formula & symmetry & theory & result \\
\hline
SnY$_2$F$_8$ & #12 & r2SCAN shifted to the HSE06 gap & refractive index n (λ → ∞) 1.70; high-frequency relative permittivity 2.90; index of refraction at 589 nm 1.73; double refraction at long wavelengths 0.031; birefringence at a wavelength of 589 nm 0.031; ν$_d$ 39 \\
Tl$_3$OI & #194 & r2SCAN+rVV10 shifted to the HSE06 gap & refractive index n (λ → ∞) 2.76; high-frequency relative permittivity 7.60; index of refraction at 589 nm 3.20; double refraction at long wavelengths 0.200; birefringence at a wavelength of 589 nm 0.269; optical absorption edge at 1 μm⁻¹ (direct transitions only) 1.86 eV \\